Simulation summary

## monoclinic Ta$_2$O$_5$ (100)/monoclinic AlNbO$_4$ (20$\bar{1}$) interface
r²SCAN+rVV10 results
interface separation energy: 1.01 J m-2
shortest distance across the interface: 2.07 Å
interface dipole Δ: 0.700 eV

## orthorhombic SrCaSn (101)/wurtz-stannite Cu$_2$MgSiS$_4$ (110) interface
r²SCAN+rVV10 results
interface separation energy: 0.87 J m-2
shortest distance across the interface: 2.56 Å
interface dipole Δ: -0.58 eV

## tetragonal Ni$_3$P (110)/zircon-type HfSiO$_4$ (100) interface
r²SCAN+rVV10 results
remark: this method failed a lab check: work of separation
interface separation energy: 0.87 J m-2

## Pnma PtSi(011) on I41/a BaWO4(101)
r²SCAN+rVV10 results
remark: this method failed a lab check: work of separation
interface separation energy: 0.68 J m-2

## hexagonal NbB$_2$ (10$\bar{1}$1)/zinc-blende ZnTe (110) interface
r²SCAN+rVV10 results
remark: this method failed a lab check: work of separation
interface separation energy: 0.95 J m-2

## cubic TaC (100)/cubic AlAs (110) interface
r²SCAN+rVV10 results
remark: this method failed a lab check: work of separation
interface separation energy: 0.902 J m-2

## Ir(001) on ZrO2(210) (polar orthorhombic hafnia structure)
r²SCAN+rVV10 results
remark: this method failed a lab check: a work of adhesion's change between two substrates
work of interfacial separation per unit area: 1.81 J m-2
W$_{adh}$ (upper limit 2 × metal surface energy): 1.81 J m-2
contact angle: 119 °

## AgMg(110) on HfO2(210) (polar orthorhombic hafnia structure)
r²SCAN+rVV10 results
remark: this method failed a lab check: a work of adhesion's change between two substrates
work of interfacial separation per unit area: 1.43 J m-2
W$_{adh}$ (upper limit 2 × metal surface energy): 1.43 J m-2
contact angle: 71.9 °

## In (101) deposited on Li$_3$PO$_4$ (110)
r²SCAN+rVV10 results
remark: this method failed a lab check: a work of adhesion's change between two substrates
work of interfacial separation per unit area: 0.32 J m-2
W$_{adh}$ (upper limit 2 × metal surface energy): 0.32 J m-2
contact angle: 112 °

## Co (0001) deposited on Al-terminated Ti$_2$AlN (0001)
r²SCAN+rVV10 results
remark: this method failed its lab check
work of interfacial separation per unit area: 3.93 J m-2
W$_{adh}$ (upper limit 2 × metal surface energy): 3.93 J m-2
contact angle: 57 °

## tetragonal MoO$_2$ (100)/orthorhombic PtF$_4$ (100) interface
r²SCAN+rVV10 results
remark: this method failed a lab check: work of separation
interface separation energy: 2.55 J m-2

## trigonal SnS$_2$ (0001)/hexagonal InN (11$\bar{2}$0) interface, lattice match 3
r²SCAN+rVV10 results
interface separation energy: 0.363 J m-2
shortest distance across the interface: 2.82 Å
interface dipole Δ: 0.0228 eV

## cubic BaZrO$_3$ (110)/orthorhombic LaInO$_3$ (001) interface
r²SCAN+rVV10 results
interface separation energy: 2.89 J m-2
shortest distance across the interface: 2.11 Å
interface dipole Δ: 0.10 eV

## tetragonal SrTiN$_2$ (001)/orthorhombic InVO$_4$ (011) interface
r²SCAN+rVV10 results
interface separation energy: 0.919 J m-2
shortest distance across the interface: 2.44 Å
interface dipole Δ: -3.53 eV

## R-3 Zn2SiO4(21-31) on R-3m Sb2Te2Se(0001)
r²SCAN+rVV10 results
interface separation energy: 0.446 J m-2
shortest distance across the interface: 2.64 Å
interface dipole Δ: 1.12 eV

## columbite CaNb$_2$O$_6$ (100)/cuprite Cu$_2$O (111) interface
r²SCAN+rVV10 results
interface separation energy: 0.993 J m-2
shortest distance across the interface: 1.90 Å
interface dipole Δ: -3.35 eV

## cubic CdS (110)/tetragonal ZnCN$_2$ (110) interface
r²SCAN+rVV10 results
interface separation energy: 0.65 J m-2
shortest distance across the interface: 2.29 Å
interface dipole Δ: -0.51 eV

## perovskite GdGaO$_3$ (100)/cubic Gd$_2$O$_3$ (110) interface
r²SCAN+rVV10 results
interface separation energy: 1.76 J m-2
shortest distance across the interface: 2.22 Å
interface dipole Δ: 1.25 eV

## Pd (001) deposited on tetragonal zirconia-type HfO$_2$ (101)
r²SCAN+rVV10 results
remark: this method failed a lab check: a work of adhesion's change between two substrates
work of interfacial separation per unit area: 1.37 J m-2
W$_{adh}$ (upper limit 2 × metal surface energy): 1.37 J m-2
contact angle: 110 °

## tetragonal TiGa$_3$ (001)/hexagonal PtSn (10$\bar{1}$0) interface
r²SCAN+rVV10 results
interface separation energy: 2.02 J m-2
shortest distance across the interface: 2.56 Å
CPD: -0.349 eV

## fcc Au (111)/tetragonal SrWO$_4$ (112) interface
r²SCAN+rVV10 results
remark: this method failed a lab check: work of separation
interface separation energy: 0.539 J m-2

## Pn-3m Cu2O(111) on I41/amd CaCrO4(110)
r²SCAN+rVV10 results
interface separation energy: 1.24 J m-2
shortest distance across the interface: 1.82 Å
interface dipole Δ: -0.44 eV

## cubic SrO (100)/cubic ZrO$_2$ (111) interface
r²SCAN+rVV10 results
interface separation energy: 0.789 J m-2
shortest distance across the interface: 1.93 Å
interface dipole Δ: -1.72 eV